First-principles data

At the r2SCAN meta-GGA level, CaGe(SO₄)₃ (R3c) (300 K) shows a frequency below which heat is carried (50%) of 48 cm-1.
According to r2SCAN+U+rVV10, KMgMnCl6 (C2/c) (at 300 K) has a frequency below which heat is carried (50%) of 36 cm-1 and a frequency below which heat is carried (90%) of 125 cm-1.
At the r2SCAN meta-GGA level, the lanthanum indium sulfide La₃InS₆ (P2₁2₁2) (300 K) shows a frequency below which heat is carried (50%) of 42 cm-1 and a frequency below which heat is carried (90%) of 110 cm-1.
At the r2SCAN meta-GGA level, LaInS3 (Pnma) (at 300 K) shows a frequency below which heat is carried (50%) of 50 cm-1 and a frequency below which heat is carried (90%) of 138 cm-1.
According to r2SCAN meta-GGA, Mn3Pd5 (Cmmm) (at 300 K) has a frequency below which heat is carried (50%) of 75 cm-1 and a frequency below which heat is carried (90%) of 145 cm-1.
According to r2SCAN meta-GGA, Ca₄O₃F₂ (C2/m) (600 K) has a frequency below which heat is carried (50%) of 92 cm-1 and a frequency below which heat is carried (90%) of 228 cm-1.
At the r2SCAN meta-GGA level, Y₃ONSe₂ (C2/m) (600 K) shows a frequency below which heat is carried (50%) of 68 cm-1 and a frequency below which heat is carried (90%) of 182 cm-1.
At the r2SCAN meta-GGA level, the ruthenium silicide Ru₂Si (Pnma) (300 K) shows a frequency below which heat is carried (50%) of 79 cm-1 and a frequency below which heat is carried (90%) of 180 cm-1.
According to r2SCAN meta-GGA, half-Heusler HoPtSb (300 K) has a frequency below which heat is carried (50%) of 55 cm-1 and a frequency below which heat is carried (90%) of 130 cm-1.
At the r2SCAN+U level, the magnesium manganese tungsten oxide Mg₂MnWO₆ (R3) (300 K) shows a frequency below which heat is carried (50%) of 62 cm-1 and a frequency below which heat is carried (90%) of 122 cm-1.
At the r2SCAN+U level, the copper chromium oxide CuCr₃O₈ (C2/m) (600 K) shows a frequency below which heat is carried (50%) of 82 cm-1 and a frequency below which heat is carried (90%) of 346 cm-1.
According to r2SCAN meta-GGA, AgPtRhO4 (Imma) (at 600 K) has a frequency below which heat is carried (50%) of 118 cm-1 and a frequency below which heat is carried (90%) of 300 cm-1.
According to r2SCAN+U, olivine MgCoSiO₄ (600 K) has a frequency below which heat is carried (50%) of 91 cm-1 and a frequency below which heat is carried (90%) of 307 cm-1.
At the r2SCAN meta-GGA level, the nickel boride Ni₃B (Pnma) (300 K) shows a frequency below which heat is carried (50%) of 81 cm-1 and a frequency below which heat is carried (90%) of 205 cm-1.
According to r2SCAN meta-GGA, YSc(AsO₄)₂ (I-4m2) (600 K) has a frequency below which heat is carried (50%) of 79 cm-1 and a frequency below which heat is carried (90%) of 232 cm-1.
At the r2SCAN meta-GGA level, the calcium gold fluoride CaAu₂F₈ (P4/mcc) (300 K) shows a frequency below which heat is carried (50%) of 30 cm-1 and a frequency below which heat is carried (90%) of 192 cm-1.
At the r2SCAN meta-GGA level, the calcium manganese phosphide Ca₅MnP₄ (Cm) (300 K) shows a frequency below which heat is carried (50%) of 45 cm-1 and a frequency below which heat is carried (90%) of 183 cm-1.
At the r2SCAN+rVV10 level, ZnSnSbAs (I2₁2₁2₁) (600 K) shows a frequency below which heat is carried (50%) of 35 cm-1 and a frequency below which heat is carried (90%) of 84 cm-1.
At the r2SCAN meta-GGA level, FeAsP (Pmn2₁) (600 K) shows a frequency below which heat is carried (50%) of 134 cm-1 and a frequency below which heat is carried (90%) of 273 cm-1.
At the r2SCAN meta-GGA level, SrAl2O4 (P63) (at 600 K) shows a frequency below which heat is carried (50%) of 107 cm-1 and a frequency below which heat is carried (90%) of 600 cm-1.
According to r2SCAN meta-GGA, ordered ZnTe₀.₂Se₀.₈ (R3m) (300 K) has a frequency below which heat is carried (50%) of 42 cm-1 and a frequency below which heat is carried (90%) of 93 cm-1.
At the r2SCAN meta-GGA level, wolframite-type InTaO₄ (300 K) shows a frequency below which heat is carried (50%) of 68 cm-1 and a frequency below which heat is carried (90%) of 204 cm-1.
According to r2SCAN meta-GGA, Sn₃(P₂O₇)₂ (P2₁/c) (600 K) has a frequency below which heat is carried (50%) of 36 cm-1 and a frequency below which heat is carried (90%) of 246 cm-1.
According to r2SCAN meta-GGA, 8H-SiC (P6₃mc) (300 K) has a frequency below which heat is carried (50%) of 173 cm-1 and a frequency below which heat is carried (90%) of 363 cm-1.
At the r2SCAN meta-GGA level, Zn2OSe (I-42d) (at 300 K) shows a frequency below which heat is carried (50%) of 49 cm-1 and a frequency below which heat is carried (90%) of 112 cm-1.
According to r2SCAN meta-GGA, Ga5P3Te2S (Pmm2) (at 600 K) has a frequency below which heat is carried (50%) of 47 cm-1 and a frequency below which heat is carried (90%) of 101 cm-1.
At the r2SCAN+rVV10 level, NbS3-HP (P21/m) (at 300 K) shows a frequency below which heat is carried (50%) of 56 cm-1 and a frequency below which heat is carried (90%) of 168 cm-1.
At the r2SCAN meta-GGA level, InTa7O19 (P-6c2) (at 300 K) shows a frequency below which heat is carried (50%) of 74 cm-1 and a frequency below which heat is carried (90%) of 444 cm-1.
According to r2SCAN meta-GGA, the potassium yttrium copper oxide KYCu₂O₄ (P4/mmm) (300 K) has a frequency below which heat is carried (50%) of 88 cm-1 and a frequency below which heat is carried (90%) of 270 cm-1.
At the r2SCAN meta-GGA level, anatase (TiO₂) (300 K) shows a frequency below which heat is carried (50%) of 100 cm-1 and a frequency below which heat is carried (90%) of 304 cm-1.
According to r2SCAN+U, BaFe2(P2O7)2 (P-1) (at 300 K) has a frequency below which heat is carried (50%) of 67 cm-1 and a frequency below which heat is carried (90%) of 223 cm-1.
According to r2SCAN+rVV10, BaCuCrTe3 (P21/m) (at 600 K) has a frequency below which heat is carried (50%) of 31 cm-1 and a frequency below which heat is carried (90%) of 83 cm-1.